First-principles data

Calculations on As on Ga's site next to a vacancy of Ga in zinc-blende GaAs [F-43m] with HSE (remark: As_Ga–v_Ga(+1) can rearrange into a lower defect; As_Ga–v_Ga can rearrange into a lower defect; another spin is within 0.1 eV) yield a net spin magnetic moment m$_s$ at defect charge +1 of 2 Bohr magnetons.
With HSE, we obtain for Zn on Y's site in cubic Y2O3 [Ia-3] a net spin magnetic moment m$_s$ at defect charge 0 of 1 Bohr magnetons and a net spin magnetic moment m$_s$ at defect charge -1 of 0 Bohr magnetons.
With HSE, we obtain for a vacancy–Sr defect pair (Vac$_\text{O}$–Sr$_\text{La}$) in A-type lanthanum oxide a net spin magnetic moment m$_s$ at defect charge +1 of 0 Bohr magnetons, a net spin magnetic moment m$_s$ at defect charge 0 of 1 Bohr magnetons, a net spin magnetic moment m$_s$ at defect charge -1 of 0 Bohr magnetons and a net spin magnetic moment m$_s$ at defect charge -3 of 2 Bohr magnetons.
With HSE, we obtain for S on C's site in 4H-SiC [P63mc] a net spin magnetic moment m$_s$ at defect charge +2 of 0 Bohr magnetons, a net spin magnetic moment m$_s$ at defect charge +1 of 1 Bohr magnetons and a net spin magnetic moment m$_s$ at defect charge 0 of 0 Bohr magnetons.